With r2SCAN, we obtain for potassium thallium beryllium fluoride (KTlBe2F8) (C2/m, no. 12) a cell volume of 350.9 Å³ and a number of formula units Z of 2.

With AM05, we obtain for IrSbTe (Pmn21) a cell volume of 136.3 Å³ and a number of atoms in the cell of 6.

With r2SCAN, we obtain for indium vanadium oxide (InVO4) (I41/a, no. 88) a cell volume (Z = 4) of 264.0 Å³.

With PBE, we obtain for T2-phase NaNbO3 a cell volume (Z = 2) of 122.4 Å³ and a volume per atom of 12.24 Å³.

Calculations on intermetallic Zr3Zn5 (Cmcm, no. 63) with r2SCAN+rVV10 yield a cell volume of 551.0 Å³ and a number of atoms in the cell of 32.

Calculations on yttrium lead germanide (Y4PbGe7) (Cm, no. 8) with MACE-MPA-0 (machine-learned potential) yield a cell volume of 548.4 Å³ and a number of atoms in the cell of 24.

Calculations on silver nickel fluoride (AgNi2F6) (P21/c, no. 14) with r2SCAN+U yield a cell volume (Z = 2) of 219.8 Å³.

Calculations on platinum tantalum sulfide (Pt2TaS6) (C2/m, no. 12) with rVV10 yield a cell volume (Z = 2) of 372.0 Å³ and a volume per atom of 20.66 Å³.

Calculations on Ga2 Se1 Te1 (P-3m1, no. 164) with BEEF-vdW yield a cell volume (8 atoms) of 244.0 Å³.

Calculations on intermetallic MgAl (R-3m, no. 166) with PBEsol yield a cell volume (hexagonal axes, 6 atoms) of 114.9 Å³ and a volume per atom of 19.15 Å³.

With PBEsol, we obtain for O8 Si3 Zr1 (Pmmm, no. 47) a cell volume of 110.4 Å³ and a number of formula units Z of 1.

Calculations on LuSc2InN (P4/mmm) with r2SCAN+D3(BJ)-ATM yield a cell volume of 91.75 Å³ and a number of atoms in the cell of 5.

Calculations on intermetallic Au2PdIn3Sn6 (Cm, no. 8) with PBE yield a cell volume of 640.9 Å³, a number of atoms in the cell of 24 and a volume per atom of 26.71 Å³.

With r2SCAN, we obtain for rubidium lithium niobium oxide (RbLi3Nb4O8) (P-3m1, no. 164) a cell volume of 168.0 Å³ and a number of atoms in the cell of 16.

Calculations on La2 O1 Se2 (P21/c, no. 14) with MACE-MPA-0 (machine-learned potential) yield a cell volume (Z = 4) of 494.4 Å³.

With r2SCAN, we obtain for As4 Ga3 In2 N1 (R3m, no. 160) a cell volume (hexagonal axes, 30 atoms) of 668.4 Å³.